{"compound": "Ni4O3", "space_group": "Pm-3m", "system": "(100) surface", "method": "RPBE", "RPBE adsorption energy of H [eV]": -0.02}
{"compound": "(001)-oriented Ge34Sb5 surface", "space_group": "P-1, #2", "method": "RPBE", "remark": "relaxed again to a volume 9% larger than its try's", "RPBE adsorption energy of H [eV]": -0.16, "energy of adsorption of OH (GGA-RPBE) [eV]": -0.15, "ΔE_H* − ΔE_OH* from RPBE [eV]": -0.01}